## SrCo(SO$_{4}$)$_{2}$ (R$\bar{3}$)
r²SCAN+U results
electric field gradient V$_{zz}$ at Sr: 1.66 ×10²¹ V/m²
EFG asymmetry parameter η at the Sr site: 0.00
size of the Sr NMR quadrupolar coupling C$_{Q}$: 12.2 MHz
highest-frequency Sr NQR line: 2.04 MHz
electric field gradient V$_{zz}$ at Co: 9.25 ×10²¹ V/m²
EFG asymmetry parameter η at the Co site: 0.00

## Sr$_{2}$AgBiS$_{4}$ (P2/m)
r²SCAN+rVV10 results
average Bader charge of Ag: 0.47 e
average Bader charge of Sr: 1.51 e
average Bader charge of Bi: 1.39 e
average Bader charge of S: -1.22 e